crystal	space group	functional	result
BaMg2ZnIn	I4mm	r2SCAN	maximum ρλ over the transport axes 17.8 ×10⁻¹⁶ Ω m²
La₂Ni₉Sb	No. 65	r2SCAN	maximum ρλ over the transport axes 24.6 ×10⁻¹⁶ Ω m²; spin polarization of the current -1 %
ordered LaMg₀.₈Zn₀.₂	No. 123	r2SCAN	maximum ρλ over the transport axes 24.9 ×10⁻¹⁶ Ω m²; spin polarization of the current 4 %
Na₂NiRhO₄	No. 10	r2SCAN+U	maximum ρλ over the transport axes 123 ×10⁻¹⁶ Ω m²; spin polarization of the current 100 %
Sc₄Cu₃Au	No. 47	r2SCAN	maximum ρλ over the transport axes 12.7 ×10⁻¹⁶ Ω m²
Fe3Al2Si	P63/mmc	r2SCAN	maximum ρλ over the transport axes 37.9 ×10⁻¹⁶ Ω m²
CrRhAsO₆	No. 163	r2SCAN+U	maximum ρλ over the transport axes 45.0 ×10⁻¹⁶ Ω m²; spin polarization of the current 100 %
ScRh₄	No. 87	r2SCAN	maximum ρλ over the transport axes 12.7 ×10⁻¹⁶ Ω m²
Mg₄Cu	No. 87	r2SCAN	maximum ρλ over the transport axes 13.8 ×10⁻¹⁶ Ω m²
Ba₆Au₅Ge	No. 65	r2SCAN	maximum ρλ over the transport axes 34.2 ×10⁻¹⁶ Ω m²
MnNi₆Sn	No. 187	r2SCAN	maximum ρλ over the transport axes 12.7 ×10⁻¹⁶ Ω m²; spin polarization of the current 49 %
RhPt₂Ge₃	No. 167	r2SCAN	maximum ρλ over the transport axes 14.0 ×10⁻¹⁶ Ω m²
La₂AgSi₃	No. 69	r2SCAN	maximum ρλ over the transport axes 44.7 ×10⁻¹⁶ Ω m²
Zr₃Mn₂In	No. 123	r2SCAN	maximum ρλ over the transport axes 72.8 ×10⁻¹⁶ Ω m²
VW₇	No. 166	r2SCAN	maximum ρλ over the transport axes 11.0 ×10⁻¹⁶ Ω m²
TiMo₂Ge₆	No. 21	r2SCAN	maximum ρλ over the transport axes 41.2 ×10⁻¹⁶ Ω m²